First-principles data

Within r2SCAN, the calcium palladium fluoride Ca$_{2}$PdF$_{6}$ (P4$_{2}$/mnm, No. 136) is found to have a theoretical smallest direct gap of 2.47 eV.
the palladium platinum selenide Pd$_{2}$PtSe$_{4}$ (Imma, No. 74) was studied in r2SCAN, where its D(E$_{F}$) equals 0.35 per eV per atom.
Cs3BaPb2Po(CO3)2F3 (P3m1) was studied in HSE06, where its theoretical E$_{gap}$ equals 1.58 eV.
Within r²SCAN+rVV10, Ra2H2Te (I4/mmm) (at 300 K) is found to have a third-order force as a percentage of the second-order force for classical thermal displacements of 21, a percentage contribution of four-phonon processes to the scattering of heat-carrying phonons of 12 and a percentage contribution of tunneling to thermal conductivity of 3.